Calculated properties

Within hybrid DFT (HSE06), orthorhombic Ti3VC2N2 (space group Cmmm, #65) is found to have a calculated band gap of 0.00 eV.

Within PET-OMat-S (machine-learned potential), rhombohedral LaPdCuCd (space group R3m, #160) is found to have an elastic constant C44 of 24.58 GPa, a Poisson's ratio (Hill average) of 0.346, a longitudinal speed of sound in a polycrystal of 3.466 km/s, a transverse speed of sound in a polycrystal of 1.683 km/s and an elastic Debye temperature of 201.3 K.